First-principles data

With r2SCAN meta-GGA, we obtain for BaAg₂SiS₄ (space group I222) (remark: signs depend on the cell's orientation) a bare electronic contribution to r52 of 0.79 pm/V, a bare electronic contribution to r41 of 0.81 pm/V and a bare electronic contribution to r63 of 0.71 pm/V. Calculations on GeNb₂O₆ (space group R3) with r2SCAN meta-GGA (remark: signs depend on the cell's orientation) yield a bare electronic contribution to r22 of 0.60 pm/V, a bare electronic contribution to r51 of -0.42 pm/V, a bare electronic contribution to r33 of 0.33 pm/V, a bare electronic contribution to r11 of 0.00 pm/V, a bare electronic contribution to r41 of 0.00 pm/V and a bare electronic contribution to r13 of -0.40 pm/V. With r2SCAN meta-GGA, we obtain for PbZrO4 (space group I41md) (remark: signs depend on the cell's orientation) a bare electronic contribution to r13 of 0.13 pm/V, a bare electronic contribution to r51 of 0.12 pm/V and a bare electronic contribution to r33 of 0.28 pm/V. With r2SCAN meta-GGA, we obtain for Te2SO4F6 (space group P212121) (remark: signs depend on the cell's orientation) a bare electronic contribution to r41 of -0.49 pm/V, a bare electronic contribution to r63 of -0.55 pm/V and a bare electronic contribution to r52 of -0.54 pm/V. With r2SCAN meta-GGA, we obtain for ZnSe (space group R3m) (remark: signs depend on the cell's orientation) a bare electronic contribution to r33 of -2.53 pm/V, a bare electronic contribution to r13 of 1.20 pm/V, a bare electronic contribution to r51 of 1.19 pm/V and a bare electronic contribution to r22 of 0.63 pm/V. Calculations on Cd₂ZnSe₃ (space group Imm2) with r2SCAN and r2SCAN+rVV10 (remark: signs depend on the cell's orientation) yield a bare electronic contribution to r42 of 2.92 pm/V, a bare electronic contribution to r23 of 2.92 pm/V, a bare electronic contribution to r51 of -2.59 pm/V, a bare electronic contribution to r13 of -2.61 pm/V and a bare electronic contribution to r33 of 0.12 pm/V. Calculations on AgGaAl₄S₈ (space group P4̄2m) with r2SCAN meta-GGA (remark: signs depend on the cell's orientation) yield a bare electronic contribution to r63 of 1.05 pm/V and a bare electronic contribution to r41 of 1.01 pm/V. With r2SCAN and r2SCAN+rVV10, we obtain for Ag₂MgTiSe₄ (space group I4̄) (remark: signs depend on the cell's orientation) a bare electronic contribution to r41 of -5.05 pm/V, a bare electronic contribution to r63 of -4.73 pm/V, a bare electronic contribution to r13 of 1.66 pm/V and a bare electronic contribution to r51 of 1.78 pm/V. Calculations on ordered Sn₀.₅Ge₀.₅S (space group Pmn2₁) with r2SCAN and r2SCAN+rVV10 (remark: signs depend on the cell's orientation) yield a bare electronic contribution to r51 of -3.15 pm/V, a bare electronic contribution to r33 of -1.66 pm/V, a bare electronic contribution to r13 of -2.76 pm/V, a bare electronic contribution to r23 of -0.29 pm/V and a bare electronic contribution to r42 of -0.32 pm/V. Calculations on Zn2NCl (space group Pna21) with r2SCAN meta-GGA (remark: signs depend on the cell's orientation) yield a bare electronic contribution to r13 of -0.45 pm/V, a bare electronic contribution to r23 of -0.61 pm/V, a bare electronic contribution to r33 of 1.24 pm/V, a bare electronic contribution to r51 of -0.43 pm/V and a bare electronic contribution to r42 of -0.61 pm/V. Calculations on Y3CuSiSe7 (space group P63) with r2SCAN meta-GGA (remark: signs depend on the cell's orientation) yield a bare electronic contribution to r13 of -0.14 pm/V, a bare electronic contribution to r33 of -0.61 pm/V, a bare electronic contribution to r51 of -0.14 pm/V and a bare electronic contribution to r41 of 0.00 pm/V. Calculations on Sc3AsO7 (space group C2221) with r2SCAN meta-GGA (remark: signs depend on the cell's orientation) yield a bare electronic contribution to r63 of -0.01 pm/V, a bare electronic contribution to r52 of -0.01 pm/V and a bare electronic contribution to r41 of -0.01 pm/V. Calculations on Zn₂NF (space group I4̄2d) with r2SCAN meta-GGA (remark: signs depend on the cell's orientation) yield a bare electronic contribution to r41 of 0.51 pm/V and a bare electronic contribution to r63 of 0.51 pm/V. With r2SCAN meta-GGA, we obtain for Zn5In2S8 (space group I-4m2) (remark: signs depend on the cell's orientation) a bare electronic contribution to r13 of -1.96 pm/V and a bare electronic contribution to r51 of -1.95 pm/V. Calculations on ordered Sr₀.₇₅Ca₀.₂₅SnO₃ (space group Pm) with r2SCAN meta-GGA (remark: signs depend on the cell's orientation) yield a bare electronic contribution to r62 of 0.02 pm/V, a bare electronic contribution to r11 of -0.09 pm/V, a bare electronic contribution to r42 of 0.09 pm/V, a bare electronic contribution to r21 of 0.02 pm/V, a bare electronic contribution to r51 of 0.05 pm/V and a bare electronic contribution to r13 of 0.05 pm/V.